Simulation summary

crystal  space group  functional  bulk modulus [GPa]  measured
tetragonal Mg2CoH5  -  DFT-r2SCAN  76  -
zinc-blende SrO  -  MACE-MPA-0 (machine-learned potential)  60  SrO (rock salt, Fm-3m): bulk modulus = 86.16 GPa (single crystal, 298 K, isothermal, ultrasonic pulse)
AgGa2AsSe2  I-4m2  r2SCAN+rVV10  64  -
CaGd2BeO5  Pna21  DFT-r2SCAN  160  -
Eu2Ru2O7  Fd-3m  DFT-r2SCAN  181  -
CaRhPdGa2  I-4m2  DFT-r2SCAN  96  -
CoTe  P63/mmc  DFT-r2SCAN  81  -
Hf6ON  P-31c  DFT-r2SCAN  159  -